DFT results

When Sr2Cu3O5 (Cmmm) is calculated with rev-vdW-DF2, the unit cell volume is 265.2 Å³ and the number of formula units Z is 2.

When Fe2NO5 (I41/amd) is calculated with CHGNet 0.3.0 (machine-learned potential), the conventional cell volume is 342.1 Å³, the number of atoms in the cell is 32 and the volume per atom is 10.69 Å³.

When aluminium sulfide (Al2S3) (R3) is calculated with DFT-PBEsol, the cell volume (hexagonal axes) is 627.4 Å³, the number of formula units Z is 6 and the volume per atom is 20.91 Å³.

We ran r2SCAN+U+rVV10 on K3AgMn2Cl8 (P-3m1) and found that its unit cell volume is 396.9 Å³, its number of formula units Z is 1 and its volume per atom is 28.35 Å³.

We ran DFT-r2SCAN on Pd2CuAl3 (P-3m1) and found that its unit cell volume (Z = 1) is 82.74 Å³.

When Ni4ZnAl2Ge (I4/mmm) is calculated with DFT-r2SCAN, the cell volume V (Z = 2) is 188.3 Å³ and the volume per atom is 11.77 Å³.

We ran DFT-r2SCAN on CePd2Sn2 (P21/m) and found that its conventional cell volume is 224.9 Å³ and its number of atoms in the cell is 10.

When BaIrZn2Ge (P4/mmm) is calculated with DFT-r2SCAN, the unit-cell volume (Z = 1) is 113.6 Å³.

We ran DFT-PBEsol on IrNi6Ag (P4/mmm) and found that its cell volume is 93.04 Å³ and its number of atoms in the cell is 8.

When Pb2SnS2Se (Cm) is calculated with SevenNet-0 (machine-learned potential), the unit cell volume is 329.4 Å³ and the number of formula units Z is 2.

We ran SevenNet-l3i5 (machine-learned potential) on BaCaTi2O6 (Amm2) and found that its cell volume V is 253.9 Å³ and its number of formula units Z is 2.

When CdZn2O3 (Cc) is calculated with DFT-HSE06, the volume of the conventional unit cell (24 atoms) is 317.3 Å³.